Simulation summary

Lu3GaO6 (space group No. 36) was studied in DFT (PBE), where its computed least direct gap equals 3.28 eV.
Within hybrid DFT (HSE06), RbKO (space group No. 129) is found to have a computed least direct gap of 2.99 eV.